Computed values

ScGa2AlN4 [P-42m] was studied in DFT-PBEsol, where its lowest zone-center optical phonon frequency (negative if imaginary) equals 181.0 cm⁻¹, its mean clamped-ion dielectric constant equals 6.004, its average κL at 300 K equals 59.16 W/m·K, its κph(300 K) perpendicular to the c axis equals 62.30 W/m·K, its lattice thermal conductivity parallel to c (300 K) equals 52.87 W/m·K and its Tr(κL)/3 at 300 K with zero isotopic mass variance equals 61.32 W/m·K.